Computed values

## chalcopyrite CuInSe2 [I-42d]
DFT (LDA) results
unit cell volume (Z = 4): 372.2 Å³

## SeSnTeZn [P3m1]
WC results
cell volume (4 atoms): 131.6 Å³
volume per atom: 32.89 Å³

## F₅K₂MoO [I4mm]
optB88-vdW results
cell volume: 284.7 Å³
number of formula units Z: 2
volume per atom: 15.82 Å³

## gallium orthophosphate [I4̄]
r2SCAN+rVV10 results
volume of the conventional unit cell (Z = 2): 171.8 Å³